Simulation summary

| compound | space group | case | method | remark | result |
|---|---|---|---|---|---|
| YScF6 | Fm-3m, cubic | p-type transport | r2SCAN+SOC | - | thermopower S with 1e+18 carriers/cm³ at 900 K 908 μV/K; thermopower S with 1e+19 carriers/cm³ at 900 K 710 μV/K; thermopower S with 1e+20 carriers/cm³ at 900 K 511 μV/K; thermopower S with 1e+21 carriers/cm³ at 900 K 312 μV/K |
| CsCeS2Cl | P21/m | - | r2SCAN+rVV10 | - | distance to the convex hull 113 meV atom⁻¹; crystal binding energy relative to isolated atoms 4.58 eV/atom; calculated density 3.76 g/cm3 |
| Be4Te3Se | P-4m2, tetragonal | tellurium-site vacancy, 2f site at (0.5, 0.5, 0.26) | r2SCAN with HSE06 band edges | further charges may be stable | E(+/2+) - E_VBM 1.23 eV; E_CBM - E(+/2+) 1.40 eV; E(0/+) - E_VBM 1.36 eV; E_CBM - E(0/+) 1.26 eV |
| Lu–Ga2AsP(001) interface | - | - | r²SCAN | - | interfacial energy γ -3.75 J m-2 |